First-principles data

DFT (r2SCAN) predicts that YRe₂Si₂ in I4/mmm has a mass per unit volume of 10.09 g/cc, an energy above the convex hull of competing phases of 95 meV per atom, an energy of cohesion of 6.21 eV per atom and a DOS at the Fermi level of 0.68 per eV per atom. r2SCAN+rVV10 predicts that Bi₃In₅S₁₂ in Ia3̄d has an energy above hull (E_hull) of 74 meV per atom, an energy of cohesion of 3.48 eV per atom, a mass per unit volume of 5.41 g/cc and a formation energy E_f calculated with spin–orbit coupling (SOC) of -0.532 eV per atom. DFT (r2SCAN) gives VFe₅ in P4/mmm (remark: metallic, and in good metals electrons carry most of the heat) a ratio of bulk to shear moduli (K/G) of 1.91, a longitudinal acoustic velocity of 5.89 km s⁻¹, a transverse sound velocity of 3.27 km s⁻¹, a mean sound speed of 3.65 km s⁻¹, a Debye temperature θD of 475 K and a minimum lattice thermal conductivity κ_min of 1.3 W/(m K). r2SCAN+rVV10 gives non-crystalline SiC₄.₅₂₉N₀.₃₅₃ (2.705 g/cc) (remark: a learned potential made the glass; the alloy has partly unmixed; this method failed its lab check; its conductivities tend to be low) an Allen-Feldman thermal conductivity at 300 K of 1.45 W/(m K) and a thermal diffusivity (300 K) of 0.728 mm²/s. DFT (r2SCAN) gives Li3TbHo2Se6 in C2/m (remark: 4f levels left out) an energy above hull (E_hull) of 0.0 meV per atom and a mass per unit volume of 5.91 g/cc. r2SCAN+rVV10 gives CeHoH₂I₄ in P6̄m2 an electron effective mass in the ab plane of 41 m0. DFT (PBEsol) predicts that the PdAuCuSn₂(112̄0) surface in P3m1 (4.4 Å film) (remark: doubtful) has an electronic density of states near the Fermi level (within about 0.2 eV) of 0.466 states/eV per atom. DFT (r2SCAN) gives V₅WCr₆ in Cmmm a W local moment of -0.45 μ_B. r2SCAN+rVV10 with HSE06 band edges gives rhombohedral NiS(112̄0) deposited on tetragonal MgF₂(100), fit 2 (remark: this method failed a lab check: a barrier's change between two metals on one substrate) an n-type SBH of 3.51 eV and a p-type SBH of 6.12 eV. DFT (r2SCAN) predicts that ThCu₂ in P6/mmm has a square root of the per-axis mean-square displacement (MSD) of Th at 0 K of 0.033 Å and a square root of the per-axis mean-square displacement (MSD) of Cu at 0 K of 0.047 Å. DFT (r2SCAN) gives the 119Sn Mössbauer spectrum of K₃AuSn₄ in Pmmn a ⟨δ⟩ relative to CaSnO₃ or SnO₂ of 2.33 mm/s. DFT (r2SCAN) predicts that MgGa2O4 in P213 has an enthalpy of formation of -2.37 eV per atom. r2SCAN+rVV10 gives Na₃La₄AgTe₈ in R3̄m (no spin) a mass per unit volume of 5.45 g/cc and an energy of cohesion of 4.21 eV per atom. DFT (PBEsol) predicts that Sr2Fe2OSe2F2 in I4/mmm (at 4 GPa) has a magnetic moment of 0.75 Bohr magnetons per atom. DFT (PBEsol) predicts that InSbO4 in C2/m (remark: without LO-TO splitting) has a highest-frequency Γ mode without LO–TO splitting of 854 1/cm. DFT (r2SCAN) gives barium yttrium oxide (BaY₂O₄) in Cmcm an electron polaron coupling constant α of 2.32, a polaron binding energy for electrons of 153 meV, a polaron mass for electrons of 1.0 m0 and a mean LO phonon frequency ωLO of 64 meV. r2SCAN+rVV10 with HSE06 band edges predicts that orthorhombic ScAlN₂(100) [wurtzite (11-20)]/hexagonal InGaO₃(0001) has a barrier height for holes going from the film to the substrate of 1.52 eV and a barrier height for electrons going from the substrate to the film of 2.43 eV. DFT (r2SCAN) predicts that Mn3Co2 in R-3m has a mass per unit volume of 7.61 g/cc, an energy above the convex hull of competing phases of 85 meV per atom, an energy of cohesion of 3.95 eV per atom and a DOS at the Fermi level of 0.71 per eV per atom. DFT (r2SCAN) predicts that Ni₁₃Ga₉ in C2/m has a reflectance at a wavelength of 450 nm of 38 %, a reflectance at a wavelength of 550 nm of 52 %, a reflectance at a wavelength of 633 nm of 61 % and a reflectance at a wavelength of 650 nm of 62 %. Experimentally, Nb5Te4 (I4/m) has a = 10.231, c = 3.719 Å (Ti5Te4 type). DFT (PBEsol) predicts that Nb5Te4 in I4/m has a unit-cell edge length a of 10.28 Å and a cell length c of 3.630 Å. DFT (r2SCAN) predicts that CaMg₄Cu₂ in P4₂/mnm has an atomic volume of 20.9 Å³ per atom. SevenNet-l3i5 (machine-learned potential) gives cobalt(II) metaphosphate (CoP₂O₆) in P3̄1m (remark: not the ground state) a minimum optical phonon frequency ω_min at the Γ point (imaginary modes negative) of 166.0 1/cm. DFT (r2SCAN) gives Sc8MgTi9B36 in R-3m an incompressibility of 222 GPa. DFT (r2SCAN) gives zeta′-Au₅Sn an ε1 at 633 nm of -17 and an absorptive part ε2 of the complex permittivity for 633 nm light of 14. r2SCAN+rVV10 with HSE06 band edges predicts that a lanthanum substitutional on calcium (LaCa) in Ba₂CaBi₂ in Cmc2₁ (in the growth that favours it most) has a formation energy at the VBM for charge state +1 of 0.04 eV and a formation energy at the VBM for charge state 0 of 1.38 eV. r2SCAN+U predicts that MgZnMnSiO₆ in Cmce has a hole effective mass along [100] of 12 m0, a mh* (∥ c) of 17 m0 and an effective mass of holes in the b direction of 20 m0. hybrid DFT (HSE06) predicts that CdY₃N in Pmmm has a Debye temperature ΘD from the average sound velocity of 298.2 K. hybrid DFT (HSE06) gives KLiSnS₂ in C2/m a calculated monolayer band gap of 2.92 eV. r2SCAN+D3(BJ) gives HfSe₂I₂ in C2/m a minimum optical phonon frequency ω_min at the Γ point (imaginary modes negative) of 46.80 1/cm. r2SCAN+rVV10 gives cubic Lu₂Ti₂O₇(110) on cubic InP(110) a W_sep of 0.429 J/m^2, a minimum atom–atom distance between film and substrate of 1.64 Å and an interface dipole barrier of -0.746 eV. hybrid DFT (HSE06) predicts that SrPa2PuO8 in I-4m2 has a calculated band gap of 2.77 eV. r2SCAN+rVV10 shifted to the HSE06 gap gives Rb₂AuBr₂Cl₂ in P1̄ a calculated absorption onset energy minus bandgap of 0.04 eV, a direct absorption onset at α = 10 μm⁻¹ of 1.60 eV, an α_direct at λ = 589 nm of 0.00 per μm and an ideal solar cell efficiency for a 0.5 μm thick absorber with direct absorption only of 9.5 %.